Within AM05, LaCuO3 [R-3c] is found to have a cell volume V (hexagonal axes) of 341.4 Å³, a number of formula units Z of 6 and a volume per atom of 11.38 Å³.
Within DFT-LDA, Cd4Mg2STe5 [P3m1] is found to have a cell volume V of 379.8 Å³ and a number of atoms in the cell of 12.
SrMg2Ti2O7 [Cm, #8] was studied in DFT (PBEsol), where its cell volume V (Z = 4) equals 540.2 Å³ and its volume per atom equals 11.25 Å³.
GeBi2SeTe3 [Imm2, #44] was studied in DFT (PBEsol), where its cell volume V (Z = 2) equals 443.5 Å³.
ZnAl2S4 [P-3m1] was studied in rev-vdW-DF2, where its cell volume V equals 282.0 Å³ and its number of formula units Z equals 2.
Within HSE06+D3(BJ), SiSTe [P21/c, #14] is found to have a cell volume V of 324.2 Å³ and a number of formula units Z of 4.
Within DFT (PBE), Bi [C2/m] is found to have a cell volume V of 136.3 Å³ and a number of atoms in the cell of 4.
Within DFT (PBEsol), spinel ZnFe2O4 (remark: not the ground state) is found to have a cell volume V of 576.9 Å³ and a number of formula units Z of 8.
In5Ga3Sb8 [R3m] was studied in PET-OMAD-S (machine-learned potential), where its cell volume V (hexagonal axes) equals 1551 Å³ and its number of formula units Z equals 3.
Within DFT-LDA, Cd3HgSe3Te [Cm, #8] is found to have a cell volume V (16 atoms) of 454.3 Å³.
IrBi2 [P21/c] was studied in r2SCAN meta-GGA, where its cell volume V (Z = 4) equals 306.7 Å³ and its volume per atom equals 25.56 Å³.
NaNiRuO4 [P-1, #2] was studied in r2SCAN meta-GGA, where its cell volume V (14 atoms) equals 169.8 Å³.
Within SevenNet-l3i5+D3(BJ) (machine-learned potential), perovskite CaHfO3 is found to have a cell volume V (20 atoms) of 253.5 Å³.
Within SevenNet-0 (machine-learned potential), InAsAl2N4 [P-42m, #111] is found to have a cell volume V of 103.2 Å³ and a number of formula units Z of 1.
Li2NaInCl6 [R3, #146] was studied in MS0, where its cell volume V (hexagonal axes, 30 atoms) equals 656.8 Å³ and its volume per atom equals 21.89 Å³.
Within r2SCAN+rVV10, CdZnCl4 [Cmcm, #63] is found to have a cell volume V of 572.9 Å³ and a number of atoms in the cell of 24.
Within MACE-MPA-0 (machine-learned potential), Zr5SeO7 [R3m, #160] (remark: doubtful: it relaxed to a cell whose proportions differ from the given one's by over 8%) is found to have a cell volume V (hexagonal axes) of 565.4 Å³ and a number of atoms in the cell of 39.
Within r2SCAN meta-GGA, Sr4HfPbO8 [P2/m] is found to have a cell volume V (Z = 1) of 213.4 Å³.
NbO2 [I41/a, #88] was studied in r2SCAN meta-GGA, where its cell volume V (Z = 16) equals 562.1 Å³ and its volume per atom equals 11.71 Å³.
Within DFT (PBEsol), Sc2TiSnO7 [Cm, #8] is found to have a cell volume V of 300.6 Å³ and a number of formula units Z of 2.
Within BEEF-vdW, Fr3CsPt2H4 [Amm2, #38] is found to have a cell volume V of 592.2 Å³ and a number of atoms in the cell of 20.
TiPt6In [Fm-3m] was studied in r2SCAN meta-GGA, where its cell volume V equals 501.4 Å³ and its number of atoms in the cell equals 32.
Within r2SCAN meta-GGA, AgMgAsO4 [I-4, #82] is found to have a cell volume V of 216.6 Å³ and a number of atoms in the cell of 14.
Ge [P42/mnm, #136] was studied in GFN1-xTB (tight binding), where its cell volume V (12 atoms) equals 326.0 Å³.